First-principles data

We ran PET-OMAD-S (machine-learned potential) on Al3AuSc2 (space group P6_3/mmc, no. 194) and found that its volume of the unit cell is 210.2 Å³, its number of atoms in the cell is 12 and its volume per atom is 17.52 Å³.

We ran MACE-MPA-0 (machine-learned potential) on SnHf3O8 (space group P2, no. 3) and found that its volume of the unit cell is 149.0 Å³ and its number of atoms in the cell is 12.

We ran SCAN on In2S2Te (space group C2, no. 5) and found that its volume of the unit cell is 509.6 Å³ and its number of atoms in the cell is 20.

When Al2PAs (space group R3m) is calculated with DFT (LDA), the volume of the unit cell (hexagonal axes, 24 atoms) is 508.3 Å³ and the volume per atom is 21.18 Å³.

When PbSi7C8 (space group P3m1, no. 156) is calculated with PET-MAD-S 1.6 (machine-learned potential), the volume of the unit cell (Z = 1) is 180.6 Å³.

When lead titanate (space group P4mm, no. 99) is calculated with WC, the volume of the unit cell (5 atoms) is 61.52 Å³.

We ran r2SCAN+rVV10 on Bi8PdBa4 (space group Pmm2, no. 25) and found that its volume of the unit cell (Z = 1) is 451.8 Å³.

When AlAgRb2Cl6 (space group Fm-3m, no. 225) is calculated with DFT-r2SCAN, the volume of the unit cell (Z = 4) is 1028 Å³.

We ran DFT-HSE06 on ZnRhTi2 (space group Fm-3m, no. 225) and found that its volume of the unit cell (16 atoms) is 240.3 Å³.

When LaNaPI (space group P4/mmm, no. 123) is calculated with PBE+D3, the volume of the unit cell (4 atoms) is 117.7 Å³.

When ZnNi2As2 (space group P3m1, no. 156) is calculated with r2SCAN+rVV10, the volume of the unit cell is 71.05 Å³ and the number of atoms in the cell is 5.

We ran PET-OMat-S (machine-learned potential) on rock-salt niobium carbide and found that its volume of the unit cell is 91.42 Å³ and its number of atoms in the cell is 8.